Simulation summary

formula; symmetry; case; theory; remark; result; experiment
hexagonal Nb4AlC3(0001) on tetragonal PbTiO3(100); -; -; r²SCAN+rVV10; this method failed a lab check: work of separation; work of separation 2.87 J m⁻²; -
monoclinic BaSb2Se4; P21/c; N_Se defect, Wyckoff site 4e at 0.4, 0.08, 0.4, growth conditions giving the lowest defect formation energy; r²SCAN+rVV10 with HSE06 band edges; further charges may be stable; defect formation energy at mid-gap 2.32 eV; -
trigonal YMgCuP2; P3m1; -; HSE06+SOC; -; "undoped conductivity σ divided by scattering time τ at 600 K 0.0051 ×10¹⁸ per Ω m s; undoped conductivity σ divided by scattering time τ at 900 K 0.11 ×10¹⁸ per Ω m s"; -
triclinic Gd2Zn(SO4)2(TeO3)2; P-1; V_Zn (q = 0) defect, Zn-rich; r2SCAN; -; defect formation enthalpy ΔHf 6.7 eV; -
rhombohedral Ac2Ni2Br; R-3m; -; r²SCAN+rVV10; -; E_f -0.9 eV/atom; -
monoclinic CaMg2Ga2; C2/m; -; r2SCAN; -; "electric field gradient Vzz at Ca 2.58 ×10²¹ V/m²; Ca-site field-gradient asymmetry parameter 0.34; modulus of the calcium nuclear quadrupole coupling e²Qq/h 2.55 MHz; frequency of the uppermost Ca NQR line 0.540 MHz; electric field gradient Vzz at Mg -1.18 ×10²¹ V/m²; Mg-site field-gradient asymmetry parameter 0.18"; -
hexagonal barium monotelluride (BaTe); P63/mmc; -; r²SCAN+rVV10 shifted to the HSE06 gap; -; "long-wavelength index of refraction 2.35; optical dielectric constant 5.54; 589 nm refractive index 2.60; birefringence in the long-wavelength limit 0.154; optical birefringence at 589 nm 0.353; direct absorption onset at α = 1 μm⁻¹ 2.35 eV"; "BaTe (Fm-3m): refractive index = 2.44 (at 589 nm); BaTe (rock-salt, Fm-3m): electronic permittivity = 5.66"
cubic AlTa7N8; Fm-3m; (311) facet, outermost layer a half layer of Ta, subsurface N; r2SCAN; -; "surface energy averaged over both terminations 1.53 J m⁻²; mean direction-averaged surface stress (tensile positive) 2.4 N/m"; -
Tl2MnBr4Cl; P4/mmm; -; r²SCAN+U+rVV10; -; "average Bader charge of Tl 0.74 e; average Bader charge of Mn 1.46 e; average Bader charge of Br -0.56 e; average Bader charge of Cl -0.69 e"; -
alpha-sodium metathioantimonite; -; (110) facet, outermost layer Na, subsurface S, from the bulk band edges; HSE06; -; VBM depth below vacuum 4.4 eV; -
Ba3Zr2VO9; C2/m; at 300 K; r²SCAN+U; -; "upper cut-off frequency enclosing 50% of the integrated spectral thermal conductivity κ(ω) 79 cm^-1; upper cut-off frequency enclosing 90% of the integrated spectral thermal conductivity κ(ω) 257 cm^-1"; -
rock-salt AgBr; Fm-3m; -; r2SCAN; -; "distance to the convex hull 0.0 meV atom⁻¹; energy of cohesion 2.56 eV/atom; density 6.44 g cm⁻³"; cohesive energy = 119 kcal/mol (six-coordinate structure), density = 6.473 g/cm³ (bromyrite, 298 K)